Crystal  Symmetry  Theory  Mean Bader charge (Cd) [e]  Mean Bader charge (C) [e]  Mean Bader charge (N) [e]  Mean Bader charge (H) [e]  Mean Bader charge (S) [e]
C14H8Cd3N10S6  P-1  r2SCAN+rVV10  1.25  0.58  -1.37  0.12  0.16